Hf3Ni3Sb4 in I-43d, compare: mixture
functional: PBE against the same mixture
energy in PBE above the mixture of its competing phases: 18 meV per atom

Sr2Pd2GeP in P-6m2, compare: mixture
functional: PBE against the same mixture
energy in PBE above the mixture of its competing phases: 36 meV per atom